Computed values

Q: What does hybrid DFT (HSE06) give for an Al-on-Ga substitution neighboring a C-on-Ga substitution in hexagonal gallium nitride?
A: The pair binding energy for Fermi energy at the valence band edge (energy cost of separating the pair) is -0.03 eV, the pair binding energy for Fermi energy at mid-gap (energy cost of separating the pair) is -0.07 eV, the pair binding energy for Fermi energy at the conduction band edge (energy cost of separating the pair) is -0.07 eV and the pair binding energy for neutral defects (energy cost of separating the pair) is -0.07 eV.

Task: estimate the DFT (r2SCAN) result for an As-on-Si substitution neighboring a Mg-on-Si substitution in α-quartz silica (remark: the host may rearrange around As_Si–Mg_Si(+1); the host may rearrange around Mg_Si(0)).
Answer: pair binding energy for (As_Si–Mg_Si)• from As_Si• + Mg_Si× (energy cost of separating the pair) 0.91 eV

Task: estimate the hybrid DFT (HSE06) result for a C-on-O substitution neighboring a Ga-on-In substitution in cubic indium oxide (remark: the host may rearrange around C_O(+4)).
Answer: pair binding energy for (C_O–Ga_In)•••• from C_O•••• + Ga_In× (energy cost of separating the pair) 1.09 eV and pair binding energy for (C_O–Ga_In)••• from C_O•••• + Ga_In× + e⁻ (energy cost of separating the pair) 1.54 eV

Task: estimate the DFT (r2SCAN) result for a Ga-on-Zn antisite defect neighboring the O vacancy in InGaZnO4 (IGZO) [P2/m] (ordered alloy structure).
Answer: pair binding energy for (Ga_Zn–V_O)••• from Ga_Zn• + V_O•• (energy cost of separating the pair) -0.91 eV and pair binding energy for (Ga_Zn–V_O)• from Ga_Zn• + V_O× (energy cost of separating the pair) -0.25 eV

Task: estimate the PBE0 result for Al on Y's site next to interstitial H in cubic Y2O3 [Ia-3].
Answer: pair binding energy for (Al_Y–H_i)•• from Al_Y• + H_i• (energy cost of separating the pair) 0.38 eV, pair binding energy for (Al_Y–H_i)• from Al_Y× + H_i• (energy cost of separating the pair) 0.59 eV and pair binding energy for (Al_Y–H_i)′ from Al_Y× + H_i′ (energy cost of separating the pair) -0.09 eV

Q: What does hybrid DFT (HSE06) give for a B-on-Mg substitution neighboring a F-on-O substitution in periclase (magnesium oxide) (remark: B_Mg–F_O can rearrange into a lower defect)?
A: The pair binding energy for Fermi energy at the valence band edge (energy cost of separating the pair) is 0.36 eV, the pair binding energy for Fermi energy at mid-gap (energy cost of separating the pair) is 0.36 eV and the pair binding energy for neutral defects (energy cost of separating the pair) is 1.85 eV.

Task: estimate the PBE0 result for a N-on-O substitution neighboring a Si-on-Zn substitution in zincite (zinc oxide).
Answer: pair binding energy for (N_O–Si_Zn)• from N_O′ + Si_Zn•• (energy cost of separating the pair) 1.71 eV

Task: estimate the hybrid DFT (HSE06) result for a B-on-C substitution neighboring the C vacancy in zinc-blende silicon carbide.
Answer: pair binding energy for (B_C–V_C)• from B_C′ + V_C•• (energy cost of separating the pair) 1.15 eV, pair binding energy for (B_C–V_C)× from B_C′ + V_C• (energy cost of separating the pair) 0.87 eV and pair binding energy for (B_C–V_C)′ from B_C′ + V_C× (energy cost of separating the pair) 0.64 eV

Q: What does hybrid DFT (HSE06) give for a C-on-O substitution neighboring a Li-on-Ga substitution in β-gallium oxide [C2/m] (remark: C_O–Li_Ga(0) has rearranged away from the named sites)?
A: The pair binding energy for neutral defects (energy cost of separating the pair) is 3.76 eV.

Task: estimate the DFT (r2SCAN) result for a Ti-on-Hf substitution neighboring an Y-on-Zr substitution in ordered Hf0.5Zr0.5O2 [Pc] (ordered alloy structure) (remark: the host may rearrange around Ti_Hf–Y_Zr(+1)).
Answer: pair binding energy for (Ti_Hf–Y_Zr)• from Ti_Hf• + Y_Zr× (energy cost of separating the pair) 0.20 eV

Q: What does hybrid DFT (HSE06) give for As on a lattice site neighboring P on a lattice site in diamond cubic silicon [Fd-3m]?
A: The pair binding energy for (As_Si–P_Si)•• from As_Si• + P_Si• (energy cost of separating the pair) is -0.80 eV, the pair binding energy for (As_Si–P_Si)• from As_Si• + P_Si• + e⁻ (energy cost of separating the pair) is -0.14 eV and the pair binding energy for (As_Si–P_Si)× from As_Si• + P_Si• + 2 e⁻ (energy cost of separating the pair) is 0.28 eV.

Task: estimate the hybrid DFT (HSE06) result for a sulfur–tungsten divacancy in tungstenite (tungsten disulfide) [P6_3/mmc] (remark: a lower state of v_S–v_W(-1) may be missing).
Answer: pair binding energy for Fermi energy at mid-gap (energy cost of separating the pair) 2.06 eV

Q: What does hybrid DFT (HSE06) give for a F-on-O substitution neighboring a F interstitial in monoclinic zirconia (remark: F_O–F_i can rearrange into a lower defect; F_i can rearrange into a lower defect)?
A: The pair binding energy for Fermi energy at mid-gap (energy cost of separating the pair) is 0.66 eV and the pair binding energy for Fermi energy at the conduction band edge (energy cost of separating the pair) is 0.61 eV.

Q: What does hybrid DFT (HSE06) give for a Zn-on-In substitution neighboring the In vacancy in zinc-blende indium phosphide [F-43m] (remark: Zn_In–v_In(0) can rearrange into a lower defect; the host may rearrange around Zn_In–v_In(0); Zn_In–v_In can rearrange into a lower defect; v_In(0) can rearrange into a lower defect; the host may rearrange around v_In(0); v_In can rearrange into a lower defect)?
A: The pair binding energy for Fermi energy at the valence band edge (energy cost of separating the pair) is 2.03 eV and the pair binding energy for neutral defects (energy cost of separating the pair) is 2.03 eV.

Q: What does DFT (r2SCAN) give for a S-on-O substitution neighboring a Ti-on-Hf substitution in baddeleyite-type hafnium oxide (remark: S_O–Ti_Hf(+6) may not be converged; the host may rearrange around S_O–Ti_Hf(+6); the host may rearrange around S_O(+6); S_O(+6) may not be converged)?
A: The pair binding energy for (S_O–Ti_Hf)•••••• from S_O•••••• + Ti_Hf× (energy cost of separating the pair) is 1.12 eV.

Q: What does PBE0 give for an oxygen–silicon divacancy in sinoite (disilicon dinitride oxide) (remark: the host may rearrange around v_Si(-2); v_Si can rearrange into a lower defect)?
A: The pair binding energy for (V_O–V_Si)′′ from V_O× + V_Si′′ (energy cost of separating the pair) is 2.98 eV.

Task: estimate the hybrid DFT (HSE06) result for O on a lattice site neighboring S on a lattice site in cubic diamond (carbon) (remark: O_C–S_C(-2) has rearranged away from the named sites).
Answer: pair binding energy for (O_C–S_C)′′ from O_C′′ + S_C× (energy cost of separating the pair) 5.99 eV

Task: estimate the PBE0 result for a B-on-Al substitution neighboring an Y-on-Al substitution in wurtzite aluminum nitride [P6_3mc].
Answer: pair binding energy for (B_Al–Y_Al)• from B_Al• + Y_Al× (energy cost of separating the pair) 0.76 eV and pair binding energy for (B_Al–Y_Al)× from B_Al× + Y_Al× (energy cost of separating the pair) 0.42 eV

Task: estimate the hybrid DFT (HSE06) result for a Mg-on-B substitution neighboring the B vacancy in BN (boron nitride) [F-43m] (remark: Mg_B–v_B(+1) can rearrange into a lower defect; the host may rearrange around Mg_B–v_B(+1); Mg_B–v_B can rearrange into a lower defect).
Answer: pair binding energy for (Mg_B–V_B)• from Mg_B× + V_B• (energy cost of separating the pair) 1.17 eV

Q: What does hybrid DFT (HSE06) give for an As-on-B antisite defect neighboring a C-on-As substitution in cubic boron arsenide [F-43m] (remark: As_B–C_As(+1) can rearrange into a lower defect; As_B–C_As can rearrange into a lower defect)?
A: The pair binding energy for (As_B–C_As)• from As_B•• + C_As′ (energy cost of separating the pair) is 1.91 eV.

Q: What does hybrid DFT (HSE06) give for Te on Sb's site next to Te on Sb's site in zinc-blende GaSb [F-43m]?
A: The pair binding energy for Fermi energy at the valence band edge (energy cost of separating the pair) is -0.22 eV, the pair binding energy for Fermi energy at mid-gap (energy cost of separating the pair) is -0.22 eV, the pair binding energy for Fermi energy at the conduction band edge (energy cost of separating the pair) is -0.22 eV and the pair binding energy for neutral defects (energy cost of separating the pair) is -0.22 eV.

Q: What does hybrid DFT (HSE06) give for a N-on-O substitution neighboring an Y-on-Ti substitution in anatase (titanium dioxide)?
A: The pair binding energy for Fermi energy at the conduction band edge (energy cost of separating the pair) is -0.43 eV and the pair binding energy for neutral defects (energy cost of separating the pair) is 1.50 eV.

Q: What does hybrid DFT (HSE06) give for an As-on-Si substitution neighboring a B-on-Si substitution in zinc-blende Si0.5Ge0.5 (ordered alloy structure) (remark: As_Si–B_Si(0) can rearrange into a lower defect; B_Si(-1) can rearrange into a lower defect)?
A: The pair binding energy for Fermi energy at the valence band edge (energy cost of separating the pair) is 0.33 eV, the pair binding energy for Fermi energy at mid-gap (energy cost of separating the pair) is 0.33 eV, the pair binding energy for Fermi energy at the conduction band edge (energy cost of separating the pair) is 0.33 eV and the pair binding energy for neutral defects (energy cost of separating the pair) is 1.43 eV.

Task: estimate the PBE0 result for the F vacancy neighboring a H interstitial in α-calcium fluoride (remark: the atom fills the vacancy).
Answer: pair binding energy for (V_F–H_i)× from V_F• + H_i′ (energy cost of separating the pair) 2.29 eV